DFT results

Ag5KS3 (P-62c), sulfur interstitial, at the defect's most favorable μ limit / r2SCAN with HSE06 band edges (remark: further charges may be stable) / E_form (E_F at midgap): 0.83 eV
AuKS5 (Ibam), missing sulfur atom, Wyckoff 16k, (x, y, z) = (0.21, 0.18, 0.11), lowest defect E_f over the allowed chemical potential range / r2SCAN with HSE06 band edges (remark: further charges may be stable; From another starting structure this defect rearranged the whole cell, so a lower form exists, its energies are upper limits, and its levels may be wrong) / E_form (E_F at midgap): 0.46 eV
HgLiCsTe2 (I-4m2), fluorine on the tellurium site, at the defect's most favorable μ limit / r2SCAN+rVV10 with HSE06 band edges (remark: further charges may be stable) / E_form (E_F at midgap): 1.47 eV
Bi2Te3 (C2/m), interstitial H, in the growth that favours it most / r2SCAN+rVV10 with HSE06 band edges / E_form (E_F at midgap): 1.11 eV
wurtz-stannite SnCdLi2S4, antisite lithium on the tin sublattice, at the defect's most favorable μ limit / r2SCAN with HSE06 band edges / E_form (E_F at midgap): 2.45 eV
AlCdSbS (R3m), indium on the cadmium site, at the defect's most favorable μ limit / r2SCAN+rVV10 with HSE06 band edges (remark: further charges may be stable) / E_form (E_F at midgap): 0.75 eV
ordered Mg0.5Zn0.5Se (P3m1), missing selenium atom, Wyckoff 1a (0, 0, 0.62), at the chemical potential limit that most favors the defect / r2SCAN+rVV10 with HSE06 band edges (remark: further charges may be stable) / E_form (E_F at midgap): 1.67 eV
3R-MoSe2, bromine on the selenium site, Wyckoff 3a (0, 0, 0.42), at the chemical potential limit that most favors the defect / r2SCAN+rVV10 with HSE06 band edges / E_form (E_F at midgap): 1.11 eV
berlinite (AlPO4) (P3_121), interstitial hydrogen atom, at the defect's most favorable μ limit / r2SCAN with HSE06 band edges / E_form (E_F at midgap): 1.92 eV
Ca4AsPO (I4mm), Co on Ca's site, site 4b at 0 0.5 0.17, in the growth that favours it most / r2SCAN with HSE06 band edges (remark: further charges may be stable) / E_form (E_F at midgap): 2.13 eV
Hf2N2S (Immm), carbon on the nitrogen site, at the defect's most favorable μ limit / r2SCAN with HSE06 band edges / E_form (E_F at midgap): 1.42 eV
BiNiDy (F-43m), tellurium on the bismuth site, at the defect's most favorable μ limit / r2SCAN with HSE06 band edges / E_form (E_F at midgap): 0.55 eV
Cd2B2O5 (P-1), interstitial O, in the growth that favours it most / r2SCAN with HSE06 band edges / E_form (E_F at midgap): 2.14 eV
TiMg3BaN4 (Cm), lithium on the magnesium site, Wyckoff 2a (0.18, 0, 0.56), at the chemical potential limit that most favors the defect / r2SCAN with HSE06 band edges / E_form (E_F at midgap): 0.75 eV
Ta2Sb2S7 (Imm2), chlorine on the sulfur site, Wyckoff position 4d (0, 0.39, 0.58), growth conditions most favorable for the defect / r2SCAN+rVV10 with HSE06 band edges (remark: further charges may be stable) / E_form (E_F at midgap): 0.97 eV
Sc2Se2S (C2/m), zirconium on the scandium site, 4g position, fractional coordinates 0, 0.34, 0, growth environment where the defect forms most readily / r2SCAN with HSE06 band edges / E_form (E_F at midgap): -0.37 eV
AlIn2Sb3 (I-4m2), oxygen on the antimony site, Wyckoff position 4f (0, 0.5, 0.58), growth conditions most favorable for the defect / r2SCAN+rVV10 with HSE06 band edges / E_form (E_F at midgap): 3.11 eV
InTe (R-3m), arsenic on the tellurium site, at the defect's most favorable μ limit / r2SCAN+rVV10 with HSE06 band edges / E_form (E_F at midgap): 0.41 eV
delafossite CuGaO2 (R-3m), O vacancy, in the growth that favours it most / r2SCAN with HSE06 band edges (remark: further charges may be stable) / E_form (E_F at midgap): 3.30 eV
Ba2MgC6O6N6 (R-3), Al on Mg's site, in equilibrium with the phases into which the crystal would decompose / r2SCAN with HSE06 band edges (remark: further charges may be stable) / E_form (E_F at midgap): 1.32 eV
ilmenite-type VCuO3 (R-3), oxygen interstitial, at the defect's most favorable μ limit / r2SCAN with HSE06 band edges / E_form (E_F at midgap): 3.42 eV
Nb4CsBr11 (Pmma), missing bromine atom, Wyckoff position 2f (0.25, 0.5, 0.58), growth conditions most favorable for the defect / r2SCAN+rVV10 with HSE06 band edges (remark: further charges may be stable) / E_form (E_F at midgap): 1.62 eV
double perovskite NbDyBa2O6, missing oxygen atom, at the defect's most favorable μ limit / r2SCAN with HSE06 band edges (remark: further charges may be stable; The perfect crystal gains by a distortion that a defect or a carrier set off in another calculation, so it is probably unstable at 0 K, and these numbers are for the undistorted form) / E_form (E_F at midgap): -1.67 eV
ZnRh2O4 (Fd-3m), Zn vacancy, in the growth that favours it most / r2SCAN with HSE06 band edges / E_form (E_F at midgap): 1.16 eV
scheelite-type VYO4, zirconium on the yttrium site, at the defect's most favorable μ limit / r2SCAN with HSE06 band edges (remark: further charges may be stable) / E_form (E_F at midgap): -0.43 eV
Zn3In2S6 (P3m1), S vacancy, site 1a at 0 0 0.56, in the growth that favours it most / r2SCAN+rVV10 with HSE06 band edges (remark: further charges may be stable; The perfect crystal gains by a distortion that a defect or a carrier set off in another calculation, so it is probably unstable at 0 K, and these numbers are for the undistorted form) / E_form (E_F at midgap): 1.56 eV
Cu2CaO4 (I4_1/a), fluorine on the oxygen site, reservoirs: phases into which the host would decompose / r2SCAN with HSE06 band edges / E_form (E_F at midgap): 0.74 eV
ScSbTe3 (Pnma), Te on Sb's site, in the growth that favours it most / r2SCAN+rVV10 with HSE06 band edges / E_form (E_F at midgap): 0.85 eV
Cu2HgSiSe4 (Pmn21), Si on Cu's site, in the growth that favours it most / r2SCAN with HSE06 band edges (remark: further charges may be stable) / E_form (E_F at midgap): 1.79 eV
Ba2Ti4O9F2 (C2/m), N on O's site, site 4i at 0.35 0 0.44, in the growth that favours it most / r2SCAN with HSE06 band edges / E_form (E_F at midgap): 2.15 eV
Ti2Sm2O5S2 (I4/mmm), magnesium on the samarium site, at the defect's most favorable μ limit / r2SCAN with HSE06 band edges (remark: further charges may be stable) / E_form (E_F at midgap): 1.35 eV
Ag3SbSe2S2 (C2), Ag vacancy, site 4c at 0.22 0.34 0.27, in the growth that favours it most / r2SCAN+rVV10 with HSE06 band edges / E_form (E_F at midgap): 0.52 eV